DFT results

crystal; space group; method; volume [Å³ per atom]
AgLa2Ni; P2_1/m; r2SCAN; 25.9